Calculated properties

Cd3ZnSSe3 [P3m1]; MACE-MPA-0 (machine-learned potential); unit-cell volume 220.5 Å³; number of formula units Z 1
In4Ga2P3As3 [No. 156]; vdW-DF3-opt2; cell volume 306.6 Å³; number of atoms in the cell 12
Y2MgCo2 [No. 127]; r²SCAN; volume of the unit cell (Z = 2) 209.7 Å³
La2PtAl6 [P-3m1]; r²SCAN; unit-cell volume 185.5 Å³; number of atoms in the cell 9
FeNi2 [No. 69]; EAM (force field); volume of the conventional unit cell 125.8 Å³; number of formula units Z 4
Li5Ir6Al [Immm]; r2SCAN+SOC; unit cell volume (Z = 2) 291.2 Å³
TaO2(ClO2) [No. 4]; r2SCAN+rVV10; cell volume 152.9 Å³; number of atoms in the cell 12
KSc2Ta3O2N3 [No. 156]; r²SCAN; volume of the conventional unit cell (Z = 1) 135.4 Å³
Sr2Zn3Al5 [P-4m2]; r²SCAN; unit cell volume 210.2 Å³; number of formula units Z 1
Li2Pb2S3 [No. 12]; HSE06; unit cell volume 325.0 Å³; number of formula units Z 2; volume per atom 23.21 Å³
PrHF2 [I4/mmm]; r²SCAN; cell volume V (Z = 2) 93.36 Å³; volume per atom 11.67 Å³
SnSi7 [No. 38]; PBEsol; volume of the conventional unit cell 346.1 Å³; number of formula units Z 2
Tl6Al5GaS3Se9 [No. 157]; PBE+D3(BJ); cell volume (24 atoms) 642.6 Å³
Sr2Mg3AlSn4 [No. 115]; r²SCAN; unit-cell volume 275.6 Å³; number of atoms in the cell 10
Pd8Ge2P [No. 12]; r²SCAN; cell volume V (22 atoms) 326.9 Å³
HfZn3 [No. 63]; r²SCAN; unit cell volume 250.6 Å³; number of formula units Z 4
UNi2Si2 [No. 139]; r²SCAN; cell volume V (10 atoms) 149.4 Å³; volume per atom 14.94 Å³
AgMgGaTe3 [No. 8]; HSE06; cell volume 383.4 Å³; number of formula units Z 2; volume per atom 31.95 Å³
Zr2TiS3Se3 [No. 146]; HSE06+D3; unit cell volume (hexagonal axes, Z = 3) 628.3 Å³
Na2YTe2F [No. 65]; r²SCAN; unit cell volume 342.4 Å³; number of formula units Z 2
W5NbAl2 [No. 115]; mBEEF; conventional cell volume (8 atoms) 121.8 Å³
SrBaZrVO6 [No. 216]; PBEsol; volume of the conventional unit cell 515.3 Å³; number of atoms in the cell 40
Ti5V3N2 [No. 139]; PBEsol; cell volume (Z = 2) 263.1 Å³
MnGe [No. 198]; rev-vdW-DF2; cell volume V 106.5 Å³; number of atoms in the cell 8
MoFeNi2 [Pmmm]; PBEsol; unit cell volume 46.80 Å³; number of formula units Z 1
AgAl5 [Pmmm]; mBEEF; unit cell volume 96.57 Å³; number of formula units Z 1
Hf2CN [No. 166]; LDA; unit cell volume (hexagonal axes, 12 atoms) 139.0 Å³
Hf3Zr2ScCoBi2 [No. 40]; MACE-MPA-0 (machine-learned potential); cell volume V (Z = 4) 786.3 Å³
PbSbF5 [No. 9]; rev-vdW-DF2; unit cell volume (28 atoms) 443.5 Å³
KLa7Pt2Rh2Te6 [P-3m1]; r2SCAN+rVV10; cell volume (Z = 1) 552.1 Å³
MgZn2O3 [No. 186]; rigid-ion Morse (force field); conventional cell volume (Z = 2) 141.2 Å³
K2Cd3SnP4 [No. 8]; r²SCAN; cell volume V (Z = 2) 521.0 Å³